Simulation summary

According to DFT-PBEsol, Co<sub>2</sub>PtNi<sub>3</sub> intermetallic in Amm2, No. 38 has a unit cell volume (12 atoms) of 136.0 Å³ and a volume per atom of 11.34 Å³.

According to DFT (r2SCAN), La2CrNiO6 in R-3 has a unit-cell volume (hexagonal axes, 30 atoms) of 349.2 Å³ and a volume per atom of 11.64 Å³.

At the r2SCAN+rVV10 level, Pb3SnTe4 in Pm-3m shows a cell volume (Z = 1) of 268.9 Å³.

At the DFT-PBEsol level, AgHf<sub>2</sub>Ti intermetallic in P4/mmm, No. 123 shows a volume of the unit cell (4 atoms) of 75.78 Å³.

According to DFT (r2SCAN), Sr<sub>2</sub>Cu<sub>3</sub>Ge<sub>5</sub> (strontium copper germanide) in Ibam, No. 72 has a volume of the unit cell of 760.4 Å³ and a number of formula units Z of 4.

According to DFT (r2SCAN), Ga<sub>3</sub>PAs<sub>2</sub> in I-4m2, No. 119 has a cell volume V of 262.8 Å³ and a number of formula units Z of 2.

According to PET-OMAD-S (machine-learned potential), NbLuS4 in No. 88 has a conventional cell volume (24 atoms) of 505.8 Å³.

At the HISS level, NbAl<sub>8</sub> intermetallic in I4/mmm, No. 139 shows a volume of the unit cell of 290.4 Å³ and a number of formula units Z of 2.

At the DFT (r2SCAN) level, SrMg<sub>2</sub>RuH<sub>8</sub> (strontium magnesium ruthenium hydride) in P-3m1, No. 164 shows a volume of the conventional unit cell of 122.5 Å³, a number of atoms in the cell of 12 and a volume per atom of 10.21 Å³.

According to DFT-PBE, ZrCu2GeS4 in No. 156 has a unit cell volume (8 atoms) of 151.0 Å³.

At the r2SCAN+rVV10 level, CsLaHgTe<sub>3</sub> (cesium lanthanum mercury telluride) in Cmcm, No. 63 shows a conventional cell volume of 933.4 Å³ and a number of formula units Z of 4.

At the hybrid DFT (HSE06) level, CsVCl<sub>6</sub> (cesium vanadium chloride) in F-43m, No. 216 (remark: doubtful: two programs disagree under PBEsol) shows a volume of the unit cell of 1129 Å³ and a number of formula units Z of 4.

According to DFT (r2SCAN), In<sub>3</sub>AlN<sub>2</sub>Sb<sub>2</sub> in Amm2, No. 38 has a unit cell volume of 720.8 Å³, a number of formula units Z of 4 and a volume per atom of 22.53 Å³.

At the DFT (r2SCAN) level, filled skutterudite CeOs<sub>4</sub>P<sub>12</sub> shows a volume of the unit cell (Z = 2) of 529.4 Å³ and a volume per atom of 15.57 Å³.

According to DFT (r2SCAN), B19 MgCd has a cell volume of 83.52 Å³ and a number of formula units Z of 2.

According to rigid-ion Morse (force field), ZrGeO<sub>4</sub> in Cmmm, No. 65 has a unit-cell volume (12 atoms) of 132.7 Å³.

At the DFT-PBEsol level, Hf<sub>3</sub>AuAl<sub>3</sub>Si<sub>2</sub> (hafnium gold aluminum silicide) in P-62m, No. 189 shows a cell volume V (Z = 1) of 150.3 Å³.

According to DFT-PBEsol, ilmenite-type CuVO<sub>3</sub> in R-3, No. 148 has a cell volume V (hexagonal axes, 30 atoms) of 292.1 Å³ and a volume per atom of 9.736 Å³.

At the DFT (r2SCAN) level, MoNiIrSi<sub>2</sub> (molybdenum nickel iridium silicide) in P2<sub>1</sub>/m, No. 11 shows a volume of the conventional unit cell of 1053 Å³ and a number of atoms in the cell of 80.

At the DFT (r2SCAN) level, Pr<sub>2</sub>GeAs in Cmcm, No. 63 shows a unit-cell volume of 437.9 Å³, a number of atoms in the cell of 16 and a volume per atom of 27.37 Å³.

At the DFT-PBE level, YGa<sub>2</sub>Al<sub>3</sub>N<sub>6</sub> (yttrium gallium aluminum nitride) in P3m1, No. 156 shows a volume of the unit cell of 146.1 Å³ and a number of formula units Z of 1.

According to SOGGA, Hf<sub>2</sub>Co<sub>2</sub>Zn intermetallic in Immm, No. 71 has a cell volume of 148.1 Å³ and a number of atoms in the cell of 10.

At the PET-OMat-S+D3(BJ) (machine-learned potential) level, ZrSnO4 in I-4m2 shows a volume of the unit cell of 171.6 Å³ and a number of formula units Z of 2.

At the PET-OMAD-S (machine-learned potential) level, TiAl in P4/mmm shows a unit-cell volume (Z = 3) of 97.50 Å³.

At the DFT-PBEsol level, Sn<sub>3</sub>PbS<sub>8</sub> (tin lead sulfide) in P422, No. 89 shows a unit cell volume (12 atoms) of 264.1 Å³.

At the DFT (r2SCAN) level, Sc<sub>2</sub>RhSi<sub>2</sub> (scandium rhodium silicide) in C2/m, No. 12 shows a unit-cell volume (20 atoms) of 340.2 Å³.

According to hybrid DFT (HSE06), GaAl<sub>3</sub>N<sub>2</sub>P<sub>2</sub> in Cmm2, No. 35 has a unit-cell volume (16 atoms) of 239.0 Å³.

At the hybrid DFT (HSE06) level, Gd<sub>4</sub>Pd<sub>3</sub>PtBi<sub>4</sub> intermetallic in P-43m, No. 215 shows a volume of the unit cell (Z = 1) of 304.3 Å³ and a volume per atom of 25.35 Å³.

According to DFT-PBE, Mo<sub>2</sub>C (molybdenum carbide) in Pbcn, No. 60 has a conventional cell volume of 150.7 Å³, a number of atoms in the cell of 12 and a volume per atom of 12.56 Å³.

At the DFT (r2SCAN) level, Mn<sub>2</sub>PdCuSb<sub>2</sub> (manganese palladium copper antimonide) in R3m, No. 160 shows a volume of the conventional unit cell (hexagonal axes, 18 atoms) of 349.9 Å³.

At the MS2 level, Nb<sub>4</sub>N<sub>2</sub>SnS in P-6m2, No. 187 shows a unit cell volume of 118.0 Å³, a number of formula units Z of 1 and a volume per atom of 14.75 Å³.

According to DFT (r2SCAN), Cs<sub>2</sub>Au<sub>2</sub>Hg intermetallic in C2/c, No. 15 has a unit cell volume of 729.6 Å³ and a number of formula units Z of 4.